Calculated properties

NbRuGa2 (I-4m2, no. 119), lattice parameters set to NbRuAl2 values / PET-OMat-S (machine-learned potential) / lowest ω_opt(Γ) (< 0 if imaginary) 108.1 cm-1
NaN3 (R-3m), +2% uniaxial strain along [0001] / PBEsol (remark: doubtful) / lowest ω_opt(Γ) (< 0 if imaginary) 120.8 cm-1
ordered Mg0.5Zn0.5Se (P3m1, no. 156), -1% (0001) biaxial strain / PBEsol / lowest ω_opt(Γ) (< 0 if imaginary) 50.17 cm-1 / direction-averaged lattice contribution to the thermal conductivity at 300 K 10.92 W m-1 K-1 / lattice thermal conductivity perpendicular to the c axis at 300 K 11.34 W m-1 K-1 / lattice thermal conductivity in the c direction at 300 K 10.08 W m-1 K-1 / mean κ_lat of the monoisotopic crystal at T = 300 K 11.49 W m-1 K-1
Zr2As2S (P-3m1, no. 164) / PBEsol / lowest ω_opt(Γ) (< 0 if imaginary) 54.35 cm-1
zinc-blende cadmium sulfide (F-43m, no. 216), +1.5% (001) biaxial strain / PBEsol / lowest ω_opt(Γ) (< 0 if imaginary) 226.3 cm-1
beta1-NiZn / PBEsol / lowest ω_opt(Γ) (< 0 if imaginary) 224.6 cm-1 / ρab (phonon-limited, 300 K) 4.908 μΩ·cm / ρph(300 K) along c 2.485 μΩ·cm / λe-ph 0.122 / electronic mean free path ℓ at 300 K 27.50 nm
BaHgO2 (R-3m, no. 166) / PBEsol / lowest ω_opt(Γ) (< 0 if imaginary) 76.00 cm-1 / average high-frequency dielectric constant 3.728 / lattice thermal conductivity perpendicular to the c axis at 300 K 5.770 W m-1 K-1 / directionally averaged long-wavelength refractive index 1.931 / extraordinary minus ordinary refractive index 0.293
Be (P63/mmc) / r²SCAN / lowest ω_opt(Γ) (< 0 if imaginary) 472.8 cm-1 / ρph(300 K) along c 3.927 μΩ·cm / λe-ph 0.165; vs experiment: resistivity 3.58 μΩ cm (single crystal, along c, at standard temperature), electron–phonon coupling constant 0.24 (recommended thermodynamic lambda)
breithauptite (NiSb) (P63/mmc), at 20 GPa / PET-OMat-S (machine-learned potential) / lowest ω_opt(Γ) (< 0 if imaginary) 170.6 cm-1
NaLaHf2O6 (P4/mmm, no. 123) / SevenNet-l3i5 (machine-learned potential) / lowest ω_opt(Γ) (< 0 if imaginary) -84.08 cm-1
WMo2 (I4/mmm) / PET-MAD-S 1.6 (machine-learned potential) / lowest ω_opt(Γ) (< 0 if imaginary) 138.2 cm-1
TaTiMo (I4mm) / PBEsol / lowest ω_opt(Γ) (< 0 if imaginary) 138.2 cm-1
TiSiC2 (P-4m2, no. 115) / PBEsol / lowest ω_opt(Γ) (< 0 if imaginary) 254.7 cm-1 / direction-averaged lattice contribution to the thermal conductivity at 300 K 80.46 W m-1 K-1 / lattice thermal conductivity perpendicular to the c axis at 300 K 95.45 W m-1 K-1 / lattice thermal conductivity in the c direction at 300 K 50.47 W m-1 K-1 / mean κ_lat of the monoisotopic crystal at T = 300 K 87.22 W m-1 K-1
Ge2ZrTiO6 (Fm-3m) / PBEsol / lowest ω_opt(Γ) (< 0 if imaginary) -259.0 cm-1 / average high-frequency dielectric constant 9.050 / directionally averaged long-wavelength refractive index 3.008 / extraordinary minus ordinary refractive index 0.000
B2AsSb (R3m, no. 160), at 4 GPa / PBEsol / lowest ω_opt(Γ) (< 0 if imaginary) 108.6 cm-1 / direction-averaged lattice contribution to the thermal conductivity at 300 K 318.7 W m-1 K-1 / lattice thermal conductivity perpendicular to the c axis at 300 K 371.2 W m-1 K-1 / lattice thermal conductivity in the c direction at 300 K 213.6 W m-1 K-1 / mean κ_lat of the monoisotopic crystal at T = 300 K 392.9 W m-1 K-1
PbZnSSe (P3m1), +1.5% uniaxial strain along [0001] / LDA / lowest ω_opt(Γ) (< 0 if imaginary) 13.50 cm-1